Calculated properties

hexagonal CuErO2 (P6_3/mmc)
functional: r²SCAN
STH binding energy: 0.12 eV
ε_STH − ε_VBM: 1.01 eV

LiMgZn12AlGeF32 (P1)
functional: r2SCAN+rVV10
STH binding energy: 1.74 eV
ε_STH − ε_VBM: 3.35 eV

cubic Mg4LiK3Te4Cl4 (P-43m)
functional: r2SCAN+rVV10
STH binding energy: 0.66 eV
ε_STH − ε_VBM: 1.65 eV

Li29MgZnO(CN2)15(NH2) (Cm)
functional: r²SCAN
STH binding energy: 1.04 eV
ε_STH − ε_VBM: 2.59 eV